[MS0] Al3 Rh1 (P42/mnm, tetragonal), iron-for-rhodium substitution (FeRh), on 1 of 8 sublattice sites (remark: doubtful: it includes the strain energy of another functional's geometry): energy of substitution = 1.62 eV
[DFT (PBEsol)] C11b Cr2Al (I4/mmm, tetragonal), tantalum-for-chromium substitution (TaCr), on 1 of 18 sublattice sites: energy of substitution = 0.76 eV
[DFT-LDA] In6 Pt1 (P4/mmm, tetragonal), cobalt-for-platinum substitution (CoPt), on 1 of 4 sublattice sites: energy of substitution = 1.34 eV
[HSE06 hybrid DFT] Cu1 Ru3 Ti4 (Pmmm, orthorhombic), tantalum-for-titanium substitution (TaTi) (next to 4 Cu and 4 Ru), on 1 of 16 sublattice sites: energy of substitution = 0.41 eV
[HSE06 hybrid DFT] A15 Nb3Te, scandium-for-niobium substitution (ScNb), on 1 of 24 sublattice sites: energy of substitution = 0.02 eV
[DFT-LDA] Cr5 V3 (Im-3m, cubic), nickel-for-chromium substitution (Ni_{Cr}) (next to 8 Cr), on 1 of 20 sublattice sites (remark: doubtful: it includes the strain energy of another functional's geometry): energy of substitution = 0.62 eV
[PET-OMAD-S (machine-learned potential)] Ga3 K1 (F222, orthorhombic), mercury-for-gallium substitution (HgGa) (6-fold site), on 1 of 18 sublattice sites: energy of substitution = 0.05 eV
[HSE06 hybrid DFT] perovskite YGaO3 (Pnma), Sc substituting for Y, 1 in 8 (remark: doubtful: it includes the strain energy of another functional's geometry): energy of substitution = 0.62 eV
[SevenNet-l3i5 (machine-learned potential)] Cr3 Cu2 S8 Sb1 (R-3m, rhombohedral), silver-for-copper substitution (AgCu), on 1 of 4 sublattice sites: energy of substitution = 0.49 eV
[DFT-LDA] Mg1 Ni1 Si1 (I4/mmm, tetragonal), aluminum-for-silicon substitution (AlSi), on 1 of 10 sublattice sites (remark: doubtful: it includes the strain energy of another functional's geometry): energy of substitution = 0.42 eV
[N12] Ca2 Cr1 O6 Ta1 (C2/m, monoclinic), lead-for-chromium substitution (PbCr), on 1 of 4 sublattice sites (remark: not the ground state; doubtful: it includes the strain energy of another functional's geometry): energy of substitution = 4.87 eV
[DFT (PBEsol)] ordered Sn0.25Ge0.75O2 (C2, monoclinic), indium-for-germanium substitution (InGe) (site 2 of 2), on 1 of 6 sublattice sites: energy of substitution = 3.52 eV
[r2SCAN+D3(BJ)-ATM] Al1 Ga7 Se6 Te2 (P3m1, trigonal), cadmium-for-gallium substitution (CdGa) (site 3 of 7), on 1 of 28 sublattice sites: energy of substitution = 1.00 eV
[BEEF-vdW] chi-WCo3, strontium-for-tungsten substitution (SrW), on 1 of 6 sublattice sites (remark: doubtful: it includes the strain energy of another functional's geometry): energy of substitution = 4.24 eV
[r2SCAN meta-GGA] In1 N4 Sc2 Y1 (Cmmm, orthorhombic), germanium-for-indium substitution (GeIn), on 1 of 6 sublattice sites (remark: doubtful): energy of substitution = 1.27 eV
[BEEF-vdW] Hf3 N4 Sc2 (P-3m1, trigonal), lead-for-hafnium substitution (PbHf) (3-fold site), on 1 of 12 sublattice sites (remark: doubtful: it includes the strain energy of another functional's geometry): energy of substitution = 3.32 eV
[HSE06 hybrid DFT] Ge6 Rh7 Sc4 (Im-3m, cubic), magnesium-for-scandium substitution (MgSc), on 1 of 8 sublattice sites: energy of substitution = 1.53 eV
[mBEEF] Ag2SeO3 (P21/c), Sb substituting for Se, 1 in 8 (remark: doubtful: it includes the strain energy of another functional's geometry): energy of substitution = 0.09 eV
[r2SCAN meta-GGA] rocksalt InAs (Fm-3m, cubic), silver-for-indium substitution (AgIn), on 1 of 16 sublattice sites (remark: doubtful): energy of substitution = 0.86 eV
[r2SCAN meta-GGA] Pb5SnS5Se (P3m1), Bi substituting for Sn, 1 in 4 (remark: doubtful): energy of substitution = 0.46 eV
[r2SCAN meta-GGA] Al1 Cu2 In1 O4 (Pmma, orthorhombic), lead-for-copper substitution (PbCu) (site 1 of 2), on 1 of 8 sublattice sites: energy of substitution = 1.23 eV
[rev-vdW-DF2] TiRhAs (P31m), W substituting for Ti, 1 in 9 (remark: doubtful: it includes the strain energy of another functional's geometry): energy of substitution = 2.66 eV
[r2SCAN meta-GGA] Mo2Ga2C (P63/mmc), Ti substituting for Mo, 1 in 16 (remark: doubtful): energy of substitution = -1.54 eV
[DFT (PBEsol)] B2 Fe5 Si1 (I4/mcm, tetragonal), silver-for-silicon substitution (AgSi), on 1 of 4 sublattice sites (remark: doubtful: it relaxed to a cell whose proportions differ from the given one's by over 8%): energy of substitution = 4.02 eV
[OFR2] Hf2ZrIrN (Cmcm), Sn substituting for Ir, 1 in 6 (remark: doubtful: it includes the strain energy of another functional's geometry): energy of substitution = 1.79 eV
[r2SCAN meta-GGA] ordered NaBr0.2I0.8 (I4/mmm, tetragonal), sulfur-for-iodine substitution (SI) (site 2 of 2), on 1 of 12 sublattice sites: energy of substitution = 2.48 eV
[r2SCAN+D3(BJ)] Sc2 Y1 (P-3m1, trigonal), zirconium-for-yttrium substitution (ZrY), on 1 of 9 sublattice sites: energy of substitution = 0.00 eV
[PET-OMat-S (machine-learned potential)] Cs2HfBrI5 (I4mm), Cl substituting for Br, 1 in 4: energy of substitution = -0.56 eV
[HSE06 hybrid DFT] La1 Mg1 Rh1 Si2 (I-4m2, tetragonal), bismuth-for-silicon substitution (BiSi), on 1 of 10 sublattice sites: energy of substitution = 0.50 eV
[PET-OMAD-S (machine-learned potential)] La1 Mg8 Sb6 (R-3, rhombohedral), lead-for-antimony substitution (PbSb), on 1 of 12 sublattice sites: energy of substitution = 1.00 eV
[SOGGA] In3AlAs2Sb2 (P3m1), Te substituting for Sb (site 2 of 2), 1 in 8 (remark: doubtful): energy of substitution = -0.05 eV
[HSE06 hybrid DFT] zircon-type LuVO4 (I41/amd, tetragonal), tantalum-for-lutetium substitution (Ta_{Lu}), on 1 of 6 sublattice sites: energy of substitution = 3.65 eV